Calculated properties

- tetragonal yttrium platinum borocarbide in No. 139: r2SCAN highest phonon energy 170 meV
- CrB-type tantalum monoboride: PBEsol with spin–orbit coupling highest phonon energy 84 meV
- tetragonal AuPdSi2Y in No. 119: PBEsol with spin–orbit coupling highest phonon energy 59 meV
- eta-Nb3Ni2Si: r2SCAN highest phonon energy 46 meV
- hexagonal RhSnY in No. 189: PBEsol with spin–orbit coupling highest phonon energy 26 meV
- Zr3NiO in Cmcm: r2SCAN highest phonon energy 52 meV
- tetragonal Hf3Te2 in No. 139: r2SCAN highest phonon energy 22 meV
- tetragonal OSc2 in No. 141: r2SCAN highest phonon energy 54 meV
- cubic Al2OTi3 in No. 213: r2SCAN highest phonon energy 58 meV
- B33 HfPt: r2SCAN highest phonon energy 20 meV
- CaBe2Ge2-type As2NdNi2: r2SCAN highest phonon energy 32 meV
- Zr4BN in Imma: r2SCAN highest phonon energy 80 meV
- RhAuZn2 in P4/mmm: PBEsol with spin–orbit coupling highest phonon energy 28 meV
- orthorhombic InNdNi2 in No. 51: r2SCAN highest phonon energy 31 meV
- cubic AlAs8Ga7 in No. 216, p-type carriers: PBEsol on HSE06 bands with spin–orbit coupling highest phonon energy 45 meV